Calculated properties

We ran GGA-PBE on hexagonal BaPd5 (P6/mmm, #191) and found that its volume of the conventional unit cell (6 atoms) is 118.7 Å³.
We ran r2SCAN+D4 on PbO (P4/nmm) and found that its volume of the conventional unit cell (Z = 2) is 81.28 Å³.
When hexagonal VAuAl (P63/mmc, #194) is calculated with r2SCAN-L (remark: not the ground state), the unit cell volume (Z = 2) is 95.71 Å³.
When trigonal Cd2ZnTe3 (P-3m1, #164) is calculated with GGA-PBE, the cell volume (6 atoms) is 162.9 Å³.